DFT results

We ran r2SCAN meta-GGA on ScRh4B4 (P4_2/nmc) and found that its mean Bader basin volume (Sc) is 10.6 Å³, its mean Bader basin volume (Rh) is 15.0 Å³ and its mean Bader basin volume (B) is 7.7 Å³.
When C6H12MnO14P2 (P-1) is calculated with r2SCAN+U+rVV10, the mean Bader basin volume (Mn) is 10.1 Å³, the mean Bader basin volume (H) is 2.9 Å³, the mean Bader basin volume (C) is 8.5 Å³, the mean Bader basin volume (P) is 2.9 Å³ and the mean Bader basin volume (O) is 15.9 Å³.
We ran r2SCAN meta-GGA on Na2W2O7 (Cmce) and found that its mean Bader basin volume (Na) is 8.7 Å³, its mean Bader basin volume (W) is 10.6 Å³ and its mean Bader basin volume (O) is 17.0 Å³.
We ran r2SCAN meta-GGA on Ba3Ca3Mn2N8 (P212121) and found that its mean Bader basin volume (Ba) is 24.6 Å³, its mean Bader basin volume (Ca) is 12.9 Å³, its mean Bader basin volume (Mn) is 7.9 Å³ and its mean Bader basin volume (N) is 17.3 Å³.
When KHg6 (Pnma) is calculated with r2SCAN meta-GGA, the mean Bader basin volume (K) is 21.8 Å³ and the mean Bader basin volume (Hg) is 29.8 Å³.
When ScMg3Pd3 (R3m) is calculated with r2SCAN meta-GGA, the mean Bader basin volume (Sc) is 12.3 Å³, the mean Bader basin volume (Mg) is 6.7 Å³ and the mean Bader basin volume (Pd) is 31.5 Å³.
When IrPd4In5 (P4/mmm) is calculated with r2SCAN meta-GGA, the mean Bader basin volume (Ir) is 20.6 Å³, the mean Bader basin volume (Pd) is 18.4 Å³ and the mean Bader basin volume (In) is 15.8 Å³.
When Sr7Nb6O21 (R-3) is calculated with r2SCAN meta-GGA, the mean Bader basin volume (Sr) is 16.2 Å³, the mean Bader basin volume (Nb) is 9.3 Å³ and the mean Bader basin volume (O) is 13.5 Å³.
When Ba2Au4InGe3 (P-4m2) is calculated with r2SCAN meta-GGA, the mean Bader basin volume (Ba) is 25.5 Å³, the mean Bader basin volume (Au) is 25.9 Å³, the mean Bader basin volume (In) is 21.1 Å³ and the mean Bader basin volume (Ge) is 20.0 Å³.
When CuNi3Se8 (C2/m) is calculated with r2SCAN meta-GGA, the mean Bader basin volume (Cu) is 11.6 Å³, the mean Bader basin volume (Ni) is 10.6 Å³ and the mean Bader basin volume (Se) is 22.6 Å³.
When CaRh2P2 (I4/mmm) is calculated with r2SCAN meta-GGA, the mean Bader basin volume (Ca) is 12.1 Å³, the mean Bader basin volume (Rh) is 16.7 Å³ and the mean Bader basin volume (P) is 16.2 Å³.
When CoIr5 (Amm2) is calculated with r2SCAN meta-GGA, the mean Bader basin volume (Co) is 9.6 Å³ and the mean Bader basin volume (Ir) is 14.6 Å³.
When NiRhTeO6 (P42nm) is calculated with r2SCAN+U, the mean Bader basin volume (Ni) is 8.2 Å³, the mean Bader basin volume (Rh) is 10.8 Å³, the mean Bader basin volume (Te) is 9.0 Å³ and the mean Bader basin volume (O) is 11.4 Å³.
When Na3PaHf2Te6 (P-1) is calculated with r2SCAN+rVV10, the mean Bader basin volume (Na) is 9.8 Å³, the mean Bader basin volume (Pa) is 23.4 Å³, the mean Bader basin volume (Hf) is 16.6 Å³ and the mean Bader basin volume (Te) is 42.9 Å³.
We ran r2SCAN meta-GGA on MgIrIn2 (Cmcm) and found that its mean Bader basin volume (Mg) is 7.1 Å³, its mean Bader basin volume (Ir) is 29.9 Å³ and its mean Bader basin volume (In) is 22.1 Å³.
We ran r2SCAN meta-GGA on ZrMnIn5 (P4/mmm) and found that its mean Bader basin volume (Zr) is 18.0 Å³, its mean Bader basin volume (Mn) is 14.4 Å³ and its mean Bader basin volume (In) is 24.6 Å³.
When pyrite-type PdAs2 is calculated with r2SCAN meta-GGA, the mean Bader basin volume (Pd) is 17.0 Å³ and the mean Bader basin volume (As) is 18.9 Å³.
When Zr2SiAsTe2 (P-4m2) is calculated with r2SCAN+rVV10, the mean Bader basin volume (Zr) is 14.7 Å³, the mean Bader basin volume (Si) is 18.0 Å³, the mean Bader basin volume (As) is 20.9 Å³ and the mean Bader basin volume (Te) is 35.8 Å³.
We ran r2SCAN meta-GGA on La5AuSn3 (P6_3/mcm) and found that its mean Bader basin volume (La) is 25.9 Å³, its mean Bader basin volume (Au) is 30.0 Å³ and its mean Bader basin volume (Sn) is 42.6 Å³.
We ran r2SCAN meta-GGA on Sc5MgIn2 (Amm2) and found that its mean Bader basin volume (Sc) is 17.7 Å³, its mean Bader basin volume (Mg) is 10.3 Å³ and its mean Bader basin volume (In) is 42.2 Å³.
When AgAu2 (Cmcm) is calculated with r2SCAN meta-GGA, the mean Bader basin volume (Ag) is 15.4 Å³ and the mean Bader basin volume (Au) is 18.4 Å³.
We ran r2SCAN+rVV10 on Bi4Po3S3 (R3m) and found that its mean Bader basin volume (Bi) is 25.6 Å³, its mean Bader basin volume (Po) is 41.1 Å³ and its mean Bader basin volume (S) is 28.2 Å³.
We ran r2SCAN meta-GGA on SrCa12 (I4/mmm) and found that its mean Bader basin volume (Sr) is 33.4 Å³ and its mean Bader basin volume (Ca) is 38.6 Å³.
When NiIr2 (I4/mmm) is calculated with r2SCAN meta-GGA, the mean Bader basin volume (Ni) is 9.7 Å³ and the mean Bader basin volume (Ir) is 14.7 Å³.